Calculated properties

Formula & Functional & avg. imaginary dielectric constant from band-to-band transitions (800–2500 nm) & ⟨σ$_{abs}$⟩/V over the 700–1350 nm band for a small sphere in H₂O [μm² per μm³] & ⟨σ$_{abs}$⟩/V over the 400–700 nm band for a small sphere in H₂O [μm² per μm³] \\
\hline
cubic niobium(III) nitride & r2SCAN & 18.0 & 0.7 & 15.4 \\